## AlW$_4$S$_8$ (F$\bar{4}$3m)
DFT-r2SCAN results
states at Fermi level with spin-orbit coupling: 0.56 per eV per atom
cohesive energy with spin-orbit coupling: 5.26 eV/atom

## V$_2$RuIr$_5$ (Pbam)
DFT-r2SCAN results
unscreened plasma energy of free electrons: 5.06 eV
least unscreened plasma energy over polarisations: 4.99 eV
sunlight absorbed by an opaque piece: 30 %
daylight through a 10 nm film: 7 %
width of hyperbolic range: 0.00 eV
mean interband ε2 from 800 to 2500 nm: 64

## SrPdZnGa (R3m)
DFT-PBEsol results
elastic Debye temperature: 227.7 K

## ordered Hf$_{0.25}$Ti$_{0.75}$O$_2$ (P2)
DFT-r2SCAN results
volume: 10.7 Å³ per atom

## Ba2Ca2SbAsO (I4mm)
r²SCAN+rVV10 results
rms displacement at 298 K (As, c): 0.098 Å
rms displacement at 298 K (As, perpendicular to c): 0.096 Å
rms displacement at 298 K (O, c): 0.117 Å
rms displacement at 298 K (O, perpendicular to c): 0.087 Å

## MgIBr (P21/m)
r²SCAN+rVV10 results
electron mass within layers: 0.28 m_e
electron density of states mass: 0.31 m_e
effective density of conduction states at 300 K: 4.2e+18 per cm³
distance to the next conduction band: 0.26 eV
hole mass: 0.82 m_e
hole mass within layers: 0.62 m_e

## YMnSi (P4/nmm)
DFT-r2SCAN results
field gradient Vzz (Si): 0.63 ×10²¹ V/m²
field gradient's asymmetry (Si): 0.00

## hexagonal C(0001) grown on BeSe(100), fit 3
r²SCAN+rVV10 results
shortest distance across: 3.37 Å
interface dipole: -0.432 eV

## LaRhSn (P-62m)
DFT-r2SCAN results
mean Bader charge (La): 1.41 e
mean Bader charge (Rh): -1.21 e
mean Bader charge (Sn): -0.20 e

## CuAuCdSiTe$_4$ (I$\bar{4}$)
r²SCAN+rVV10 results
formation energy: -0.16 eV per atom

## ZrWCoSi$_2$ (I$\bar{4}$m2)
AM05 results
volume: 14.9 Å³ per atom

## Al$_5$SiAs$_2$Sb$_4$ (P1), closely spaced dopants
DFT-r2SCAN results
shortest distance between the two Si atoms: 3.967 Å

## TlSe-type In$_{0.5}$Ga$_{0.5}$Te (I4/mcm), point defect $\mathrm{Ca_{In}}$, sublattice concentration 1/8
DFT-r2SCAN results
lattice constant a: 8.485 Å
lattice constant c: 6.785 Å
mean distance from the doped site to its 10 nearest neighbours: 3.535 Å
change in volume per atom: -1.394 %

## TiPd7 (I4/mmm), (100) surface, 5.8 Å film
DFT-PBEsol results
theoretical band gap: 0.00 eV

## CuZnAlSe3 (Cm)
SG4 results
lowest optical phonon at the zone centre (negative if imaginary): 55.43 cm⁻¹

## LaScAs (P4/nmm)
r²SCAN+rVV10 results
electrons per atom (filled shells, As 4s): 1.5
band centre from the Fermi level (filled shells, As 4s): -11.12 eV
electrons per atom (filled shells, As 4p): 3.8
band centre from the Fermi level (filled shells, As 4p): -3.25 eV